| Formula | Symmetry | Method | Remark | Result |
|---|---|---|---|---|
| CPtV3 | Imma, No. 74 | r2SCAN | - | conventional cell volume (Z = 4) 249.0 Å³; volume per atom 12.45 Å³ |
| Ba5Nb2O11 | C2/c, No. 15 | r2SCAN+rVV10 | - | unit cell volume (Z = 4) 1147 Å³; volume per atom 15.93 Å³ |
| SnSi4Ge2C | Cm | optPBE-vdW | - | unit cell volume 317.5 Å³; number of atoms in the cell 16 |
| Al4CuInO8 | R3m, No. 160 | r2SCAN+D3(BJ) | - | unit-cell volume (hexagonal axes) 414.6 Å³; number of formula units Z 3; volume per atom 9.872 Å³ |
| Br6PdTl2 | Fm-3m, No. 225 | LDA | - | cell volume (Z = 4) 963.5 Å³ |
| NaO2Ta | P6_3/mmc, No. 194 | r2SCAN | - | unit cell volume 86.64 Å³; number of formula units Z 2 |
| Ag3Sc3Zr2 | Immm, No. 71 | r2SCAN | - | unit-cell volume 334.1 Å³; number of atoms in the cell 16 |
| CoPd | P-3m1, No. 164 | r2SCAN | - | cell volume 78.56 Å³; number of formula units Z 3 |
| Ce2Ti3Ge4 | P21/c | PBE | - | conventional cell volume (18 atoms) 348.8 Å³; volume per atom 19.38 Å³ |
| F6RaRb | P3, No. 143 | r2SCAN | - | unit cell volume (Z = 3) 421.6 Å³; volume per atom 17.57 Å³ |
| Cl8MnNa6 | Fm-3m, No. 225 | LDA | - | unit-cell volume (Z = 4) 1294 Å³; volume per atom 21.57 Å³ |
| CaHfLa2O6 | R3, No. 146 | PBEsol | - | cell volume V (hexagonal axes, Z = 3) 438.1 Å³ |
| At3CsKRb | C2/m, No. 12 | PET-MAD-S 1.6 (machine-learned potential) | - | volume of the unit cell (24 atoms) 1363 Å³ |
| C3Ge2Si3 | Cmm2, No. 35 | GFN1-xTB (tight binding) | - | volume of the unit cell 228.1 Å³; number of formula units Z 2 |
| GdInNi2Pd2 | Imm2, No. 44 | PBEsol | - | cell volume V (Z = 2) 190.6 Å³ |
| Ti5Mo | P-1 | EAM (force field) | - | unit-cell volume 104.3 Å³; number of atoms in the cell 6 |
| H2LaNiSb | P6_3/mmc, No. 194 | r2SCAN | - | unit cell volume 146.8 Å³; number of atoms in the cell 10 |
| Cs2KTlBr6 | Fm-3m | r2SCAN+rVV10 | - | volume of the conventional unit cell 1542 Å³; number of formula units Z 4 |
| Sr3Sb2O3 | P63mc | r2SCAN | - | volume of the conventional unit cell (Z = 2) 380.3 Å³ |
| AlGa5N5P | P3m1, No. 156 | MACE-MPA-0 (machine-learned potential) | - | unit cell volume 152.3 Å³; number of atoms in the cell 12 |
| Cu4HfMg2Zr | P4/mmm, No. 123 | PET-MAD-S 1.6 (machine-learned potential) | - | volume of the conventional unit cell 127.0 Å³; number of formula units Z 1; volume per atom 15.87 Å³ |
| ScMoSi | P4/nmm | PBEsol | - | unit cell volume (Z = 2) 100.9 Å³ |
| SbTl3 | Pm-3m, No. 221 | MACE-MPA-0 (machine-learned potential) | - | cell volume V (Z = 1) 122.9 Å³ |
| Ta4VO4 | Cmmm | PBE | - | volume of the unit cell 223.4 Å³; number of formula units Z 2 |
| ordered Ge0.625Si0.375 | P3m1, No. 156 | r2SCAN | - | unit cell volume 173.3 Å³; number of atoms in the cell 8 |
| GaNbRhTc | F-43m, No. 216 | r2SCAN | - | unit-cell volume (Z = 4) 237.6 Å³ |
| Co3CuS4Y8 | Cm, No. 8 | r2SCAN | - | unit-cell volume (32 atoms) 670.5 Å³ |
| Pb6SSe3Te2 | Pmm2, No. 25 | SOGGA | - | unit cell volume (Z = 1) 349.8 Å³; volume per atom 29.15 Å³ |
| cubic MgO2 | - | PBEsol | - | cell volume (Z = 4) 113.4 Å³; volume per atom 9.453 Å³ |
| BaPbRb2Sb2 | Pmc2_1, No. 26 | r2SCAN+rVV10 | - | cell volume 482.5 Å³; number of formula units Z 2 |
| Ge2Pb3Sn | P3m1, No. 156 | MACE-MPA-0 (machine-learned potential) | doubtful: it relaxed to a cell whose proportions differ from the given one's by over 8% | unit cell volume (6 atoms) 205.8 Å³ |
| CdGeSiSrZn | C2, No. 5 | r2SCAN+SOC | - | unit-cell volume (Z = 2) 214.5 Å³; volume per atom 21.45 Å³ |